First-principles data

formula	symmetry	method	result
Ir2GaAl3	Pmc21	r2SCAN	bare Drude plasma energy 4.68 eV; minimum unscreened plasma energy over polarizations 3.27 eV; lowest plasmon frequency 19.57 eV; solar absorptivity of the opaque material 52 %; luminous transmittance of a 10 nm thick film 35 %; hyperbolic bandwidth 0.12 eV
SrSbF	#11	r2SCAN+rVV10	bare Drude plasma energy 3.21 eV; minimum unscreened plasma energy over polarizations 0.53 eV; lowest plasmon frequency 7.30 eV; localised surface plasmon Q factor (−ε_1/ε_2) for 633 nm light 1.7; solar absorptivity of the opaque material 45 %
BaPd₄Ge	#12	r2SCAN	bare Drude plasma energy 2.99 eV; minimum unscreened plasma energy over polarizations 2.49 eV; localised surface plasmon Q factor (−ε_1/ε_2) for 633 nm light 0.09; solar absorptivity of the opaque material 44 %; luminous transmittance of a 10 nm thick film 31 %; hyperbolic bandwidth 0.00 eV
Ca2Au3Ga4Sn	P-4m2	r2SCAN	bare Drude plasma energy 5.38 eV; minimum unscreened plasma energy over polarizations 4.44 eV; lowest plasmon frequency 12.60 eV; localised surface plasmon Q factor (−ε_1/ε_2) for 633 nm light 0.15; solar absorptivity of the opaque material 35 %; luminous transmittance of a 10 nm thick film 24 %
YAg₂Al₂	#129	r2SCAN	bare Drude plasma energy 5.71 eV; minimum unscreened plasma energy over polarizations 5.37 eV; lowest plasmon frequency 11.80 eV; localised surface plasmon Q factor (−ε_1/ε_2) for 633 nm light 0.65; solar absorptivity of the opaque material 36 %; luminous transmittance of a 10 nm thick film 43 %
Y₃Zn₂Ga₇	#65	r2SCAN	bare Drude plasma energy 4.85 eV; minimum unscreened plasma energy over polarizations 3.49 eV; lowest plasmon frequency 13.99 eV; localised surface plasmon Q factor (−ε_1/ε_2) for 633 nm light 0.03; solar absorptivity of the opaque material 37 %; luminous transmittance of a 10 nm thick film 18 %
Mg₃Ag₃Zn₂	#71	r2SCAN	bare Drude plasma energy 7.93 eV; minimum unscreened plasma energy over polarizations 7.66 eV; lowest plasmon frequency 9.24 eV; localised surface plasmon Q factor (−ε_1/ε_2) for 633 nm light 1.0; solar absorptivity of the opaque material 20 %; luminous transmittance of a 10 nm thick film 20 %
Sr₂ScRh₄Sn₃	#115	r2SCAN	bare Drude plasma energy 3.07 eV; minimum unscreened plasma energy over polarizations 2.47 eV; lowest plasmon frequency 12.76 eV; solar absorptivity of the opaque material 46 %; luminous transmittance of a 10 nm thick film 29 %; hyperbolic bandwidth 0.00 eV